{"compound": "SrIr₂Ge₂", "space_group": "I4/mmm", "method": "r2SCAN+rVV10", "minimum Grüneisen parameter of zone-center modes above 50 cm⁻¹": 1.02, "Gruneisen parameter of the highest-frequency Gamma-point phonon": 1.73, "pressure derivative of the highest Raman-active phonon frequency [cm⁻¹ per GPa]": 4.05, "pressure derivative of the highest zone-centre vibrational frequency [cm⁻¹ per GPa]": 4.05, "highest Γ-point phonon frequency without LO–TO splitting [cm^-1]": 252, "bulk modulus under hydrostatic pressure [GPa]": 107}